DFT results

Calculations on NiAuIn2 (space group P-3m1) with r2SCAN yield a cell volume (4 atoms) of 78.68 Å³.

With r2SCAN+rVV10, we obtain for NaCaSnCl₅ (space group P1) a cell volume (8 atoms) of 227.4 Å³.

Calculations on Rb₇Mn₂I₁₁ (space group C2) with r2SCAN+U+rVV10 yield a cell volume of 3723 Å³ and a number of formula units Z of 4.

Calculations on RuSnS₄ (space group Cmmm) with PBE yield a cell volume of 254.2 Å³, a number of formula units Z of 2 and a volume per atom of 21.19 Å³.

Calculations on Co3PdNi4 (space group Cm) with PET-OMat-S (machine-learned potential) yield a cell volume of 183.0 Å³, a number of atoms in the cell of 16 and a volume per atom of 11.44 Å³.

With r2SCAN, we obtain for Sc₂PdAu (space group P4/mmm) a cell volume (4 atoms) of 74.54 Å³.

Calculations on SrO₂ (space group C2/c) with PBEsol yield a cell volume (Z = 4) of 176.9 Å³.

With r2SCAN, we obtain for IrCoZnGa (space group F-43m) a cell volume of 202.8 Å³ and a number of atoms in the cell of 16.

Calculations on Ti₂IrRh (space group Fm-3m) with r2SCAN yield a cell volume of 237.3 Å³, a number of atoms in the cell of 16 and a volume per atom of 14.83 Å³.

With PBE, we obtain for anti-CdI2-type Ag₂O a cell volume (3 atoms) of 44.08 Å³.

With PBEsol, we obtain for Ni2Pd6Te (space group C2/m) a cell volume (Z = 4) of 527.4 Å³.

With r2SCAN, we obtain for RaPb₂P₂ (space group R-3m) a cell volume (hexagonal axes, 15 atoms) of 476.2 Å³.

Calculations on Li₃AgMn₂O₆ (space group C2/m) with PBE+U yield a cell volume (24 atoms) of 234.7 Å³.

Calculations on Fe13Co3 (space group P4/mmm) with r2SCAN yield a cell volume (16 atoms) of 184.0 Å³.

Calculations on BaPbHf₂Se₂S₄ (space group Pmn2₁) with HSEsol yield a cell volume of 483.6 Å³, a number of atoms in the cell of 20 and a volume per atom of 24.18 Å³.

With LDA, we obtain for Pb₄SSeTe₂ (space group Pmmm) a cell volume (8 atoms) of 232.9 Å³ and a volume per atom of 29.12 Å³.

Calculations on Hg₂SSe (space group P3m1) with PET-OMat-S (machine-learned potential) yield a cell volume of 346.7 Å³ and a number of formula units Z of 3.

Calculations on Tl₂ThSnTe₄ (space group Imma) with r2SCAN+rVV10 yield a cell volume (Z = 4) of 1138 Å³.

Calculations on Sb₃TeSe₃ (space group I-43m) with r2SCAN+rVV10 yield a cell volume of 1635 Å³, a number of atoms in the cell of 56 and a volume per atom of 29.19 Å³.

Calculations on ScCuHfS₄ (space group Imma) with r2SCAN yield a cell volume (Z = 4) of 560.7 Å³.

With GFN1-xTB (tight binding), we obtain for Sn₄Ge₅C (space group R3m) a cell volume (hexagonal axes, 30 atoms) of 758.2 Å³.

Calculations on PdNi (space group P3m1) with SevenNet-l3i5 (machine-learned potential) yield a cell volume of 54.34 Å³ and a number of formula units Z of 2.

With r2SCAN+rVV10, we obtain for C10H8CoN8O2 (space group P-1) a cell volume of 581.7 Å³, a number of formula units Z of 2 and a volume per atom of 10.03 Å³.

With PET-OMAD-S (machine-learned potential), we obtain for Hf₂OsAl₃ (space group P6₃/mmc) a cell volume (Z = 2) of 197.2 Å³ and a volume per atom of 16.43 Å³.